{"formula": "LiZn₂V₃O₈", "sg": "C2/c, no. 15", "xc": "r2SCAN+U", "effective hole mass parallel to b [m₀]": 4.2, "hole band mass in a direction inclined at 13° to [100] [m₀]": 4.3, "hole effective mass m_h* at 13° from the (001) normal [m₀]": 11}
{"formula": "Cs₃Ag₂CdF₉", "sg": "P3̄m1, no. 164", "xc": "r2SCAN meta-GGA", "energy above the hull (EAH) [meV atom⁻¹]": 23, "cohesive energy of the solid [eV atom⁻¹]": 3.40, "density [g/cm^3]": 5.66}
{"formula": "Ta₂GaC MAX phase", "sg": "P6₃/mmc, no. 194", "xc": "r2SCAN meta-GGA", "energy below which phonons contribute half of the electrical resistivity at 77 K [meV]": 15}
{"formula": "Ba₃Ga₃Si (101)", "sg": "Imm2, no. 44", "case": "terminated by a half-occupied layer of Ba over Ga, Ba and Si", "xc": "r2SCAN meta-GGA", "work function φ [eV]": 2.17}
{"formula": "Zn₂SnO₄(001) [Imma] [spinel (100)] grown on Cu₂CdSiTe₄(001) [I4̄2m]", "xc": "r2SCAN+rVV10", "minimum interfacial distance [Å]": 1.90}
{"formula": "TlSr2YCu2O7", "sg": "P4/mmm", "xc": "r2SCAN meta-GGA", "volume per atom [A^3/atom]": 13.2}
{"formula": "Y₂Cu₃AgGa₄", "sg": "P4̄m2, no. 115", "xc": "r2SCAN meta-GGA", "first-neighbor distance r(Cu–Ga) [Å]": 2.35, "first-neighbor distance r(Ag–Ga) [Å]": 2.53, "first-neighbor distance r(Y–Ga) [Å]": 3.14}
{"formula": "Ti₂Nb₃Cu₂", "sg": "C2/m, no. 12", "xc": "r2SCAN meta-GGA", "E_f [eV atom⁻¹]": 0.00}